Computed values

When As2 Ca1 O6 Pd1 [R3] is calculated with DFT (r2SCAN), the cell volume (hexagonal axes) is 458.2 Å³ and the number of formula units Z is 3. We ran DFT (r2SCAN) on F6 Hf1 Zn1 [P-31c] and found that its cell volume (16 atoms) is 214.6 Å³ and its volume per atom is 13.41 Å³. We ran DFT (PBEsol) on Br4 Cl2 Hf1 In2 [C2/m] and found that its cell volume (Z = 2) is 533.4 Å³ and its volume per atom is 29.63 Å³. We ran r2SCAN+U+rVV10 on nickel dioxide [P6$_3$/mmc] and found that its cell volume is 63.84 Å³, its number of atoms in the cell is 6 and its volume per atom is 10.64 Å³. When Ba2 O6 Sc1 Ti1 [Fm-3m] is calculated with DFT (r2SCAN), the cell volume (40 atoms) is 545.4 Å³ and the volume per atom is 13.63 Å³. When CrB-type ScSi [Cmcm] is calculated with hybrid DFT (HSE06), the cell volume is 143.7 Å³ and the number of atoms in the cell is 8. We ran HSE06+D3(BJ) on Hf1 S3 Se5 Zr3 [P3m1] and found that its cell volume is 274.0 Å³ and its number of atoms in the cell is 12. We ran DFT (r2SCAN) on Ta4SnC2Se [P-6m2] and found that its cell volume (Z = 1) is 122.4 Å³. When Ag4 In4 O32 Po1 Se7 [Cm] is calculated with r2SCANh, the cell volume (Z = 2) is 1420 Å³. When SnGeAs2 [Ima2] is calculated with DFT (r2SCAN), the cell volume (16 atoms) is 364.3 Å³. When gallium tantalate [I4$_1$md] is calculated with hybrid DFT (HSE06), the cell volume (24 atoms) is 260.8 Å³ and the volume per atom is 10.87 Å³. We ran SevenNet-0+D3(BJ) (machine-learned potential) on C$_{18}$H$_8$O$_4$ [P2$_1$/c] and found that its cell volume is 1154 Å³ and its number of formula units Z is 4.